Within r²SCAN shifted to the HSE06 gap, Na₂Sr₂MoO₆ [C2/m, #12] is found to have a photon energy at which the direct absorption coefficient reaches 1 μm⁻¹ of 4.24 eV, a calculated onset–gap separation (E_onset − E_gap) of 0.22 eV, a photon energy at which the direct absorption coefficient reaches 10 μm⁻¹ of 4.53 eV, a direct optical absorption coefficient α at λ = 589 nm of 0.00 per μm and a maximum theoretical PV efficiency for a 0.5-micrometer-thick absorber (direct absorption only) of 0.0 %.

Ba₃Pb₂(BO₃)₃Br [C222₁, #20] was studied in r²SCAN shifted to the HSE06 gap, where its photon energy at which the direct absorption coefficient reaches 1 μm⁻¹ equals 4.48 eV, its calculated onset–gap separation (E_onset − E_gap) equals 0.22 eV, its photon energy at which the direct absorption coefficient reaches 10 μm⁻¹ equals 4.71 eV, its direct optical absorption coefficient α at λ = 589 nm equals 0.00 per μm and its maximum theoretical PV efficiency for a 0.5-micrometer-thick absorber (direct absorption only) equals 0.0 %.

Within r²SCAN+rVV10 shifted to the HSE06 gap, C10H14N4S2 [P21/c] is found to have a photon energy at which the direct absorption coefficient reaches 1 μm⁻¹ of 4.45 eV, a calculated onset–gap separation (E_onset − E_gap) of 0.19 eV, a photon energy at which the direct absorption coefficient reaches 10 μm⁻¹ of 4.53 eV, a direct optical absorption coefficient α at λ = 589 nm of 0.00 per μm and a maximum theoretical PV efficiency for a 0.5-micrometer-thick absorber (direct absorption only) of 0.0 %.

RbSrRhF₆ [Imma, #74] was studied in r²SCAN shifted to the HSE06 gap, where its photon energy at which the direct absorption coefficient reaches 1 μm⁻¹ equals 4.00 eV, its calculated onset–gap separation (E_onset − E_gap) equals 0.64 eV, its photon energy at which the direct absorption coefficient reaches 10 μm⁻¹ equals 4.05 eV, its direct optical absorption coefficient α at λ = 589 nm equals 0.00 per μm and its maximum theoretical PV efficiency for a 0.5-micrometer-thick absorber (direct absorption only) equals 0.5 %.

Within r²SCAN+rVV10 shifted to the HSE06 gap, C₇H₅I₂O₂Re [C2/m, #12] is found to have a photon energy at which the direct absorption coefficient reaches 1 μm⁻¹ of 3.15 eV, a calculated onset–gap separation (E_onset − E_gap) of 0.26 eV, a photon energy at which the direct absorption coefficient reaches 10 μm⁻¹ of 3.34 eV, a direct optical absorption coefficient α at λ = 589 nm of 0.00 per μm and a maximum theoretical PV efficiency for a 0.5-micrometer-thick absorber (direct absorption only) of 3.6 %.

AlCmO₃ [R3̄c, #167] was studied in r²SCAN shifted to the HSE06 gap, where its photon energy at which the direct absorption coefficient reaches 1 μm⁻¹ equals 6.13 eV, its calculated onset–gap separation (E_onset − E_gap) equals 0.07 eV, its photon energy at which the direct absorption coefficient reaches 10 μm⁻¹ equals 6.18 eV, its direct optical absorption coefficient α at λ = 589 nm equals 0.00 per μm and its maximum theoretical PV efficiency for a 0.5-micrometer-thick absorber (direct absorption only) equals 0.0 %.

Within r²SCAN+rVV10 shifted to the HSE06 gap, C₁₆H₁₄NPS₂ [Pc, #7] is found to have a photon energy at which the direct absorption coefficient reaches 1 μm⁻¹ of 3.80 eV, a calculated onset–gap separation (E_onset − E_gap) of 0.04 eV, a photon energy at which the direct absorption coefficient reaches 10 μm⁻¹ of 3.80 eV, a direct optical absorption coefficient α at λ = 589 nm of 0.00 per μm and a maximum theoretical PV efficiency for a 0.5-micrometer-thick absorber (direct absorption only) of 0.3 %.

CH₃NH₃AsO₂·H₂O [P2₁, #4] was studied in r²SCAN+rVV10 shifted to the HSE06 gap, where its photon energy at which the direct absorption coefficient reaches 1 μm⁻¹ equals 5.33 eV, its calculated onset–gap separation (E_onset − E_gap) equals 0.19 eV, its photon energy at which the direct absorption coefficient reaches 10 μm⁻¹ equals 6.00 eV, its direct optical absorption coefficient α at λ = 589 nm equals 0.00 per μm and its maximum theoretical PV efficiency for a 0.5-micrometer-thick absorber (direct absorption only) equals 0.0 %.

Bi₄Ti₃O₁₂ [Aea2, #41] was studied in r²SCAN shifted to the HSE06 gap, where its photon energy at which the direct absorption coefficient reaches 1 μm⁻¹ equals 4.13 eV, its calculated onset–gap separation (E_onset − E_gap) equals 0.26 eV, its photon energy at which the direct absorption coefficient reaches 10 μm⁻¹ equals 4.53 eV, its direct optical absorption coefficient α at λ = 589 nm equals 0.00 per μm and its maximum theoretical PV efficiency for a 0.5-micrometer-thick absorber (direct absorption only) equals 0.0 %.

FrLi3Te2 [C2/m] was studied in r²SCAN+rVV10 shifted to the HSE06 gap, where its photon energy at which the direct absorption coefficient reaches 1 μm⁻¹ equals 3.26 eV, its calculated onset–gap separation (E_onset − E_gap) equals 0.10 eV, its photon energy at which the direct absorption coefficient reaches 10 μm⁻¹ equals 3.80 eV, its direct optical absorption coefficient α at λ = 589 nm equals 0.00 per μm and its maximum theoretical PV efficiency for a 0.5-micrometer-thick absorber (direct absorption only) equals 2.5 %.

Within r²SCAN+rVV10 shifted to the HSE06 gap, CsBi₂Br₇ [P1̄, #2] is found to have a photon energy at which the direct absorption coefficient reaches 1 μm⁻¹ of 3.77 eV, a calculated onset–gap separation (E_onset − E_gap) of 0.09 eV, a photon energy at which the direct absorption coefficient reaches 10 μm⁻¹ of 3.84 eV, a direct optical absorption coefficient α at λ = 589 nm of 0.00 per μm and a maximum theoretical PV efficiency for a 0.5-micrometer-thick absorber (direct absorption only) of 0.4 %.

Sr₂Pd(OH)₈ [P2₁/c, #14] was studied in r²SCAN shifted to the HSE06 gap, where its photon energy at which the direct absorption coefficient reaches 1 μm⁻¹ equals 4.18 eV, its calculated onset–gap separation (E_onset − E_gap) equals 0.13 eV, its photon energy at which the direct absorption coefficient reaches 10 μm⁻¹ equals 4.34 eV, its direct optical absorption coefficient α at λ = 589 nm equals 0.00 per μm and its maximum theoretical PV efficiency for a 0.5-micrometer-thick absorber (direct absorption only) equals 0.0 %.